Simulation summary

1. K3ScTe3 (C2/m): r²SCAN+rVV10 energy above the ground-state hull 38 meV/atom, atomisation energy per atom 3.40 eV atom⁻¹, mass density 3.16 g/cm³, E_form (SOC) -1.321 eV atom⁻¹
2. Mg₄RuIrSn₂ (P6̄m2): r²SCAN optical dielectric constant (real part, 633 nm) -1.7, imaginary part of the dielectric function at 633 nm 13
3. ordered Mg₀.₅Cd₀.₅S (R3m), -0.5% [0001] uniaxial strain: evGW0@r²SCAN calculated lowest direct band-gap energy E_dir 3.492 eV
4. YCrF₆ (Fm3̄m): HSE high-frequency dielectric constant 2.03, real part of the refractive index 1.43, optical anisotropy Δn 0.000, reflectivity below the band gap 0.031, electronic contribution to the polarizability 8.29 Å³ per formula unit